First-principles data

| Crystal | Symmetry | Theory | ε_1 at 633 nm | Imaginary relative permittivity (2nk) at 633 nm |
|---|---|---|---|---|
| SrCa3GeSi3 | Pmm2 | r²SCAN | 13 | 7.3 |
| orthorhombic In2PtSr | Cmcm, No. 63 | r²SCAN | -1.5 | 15 |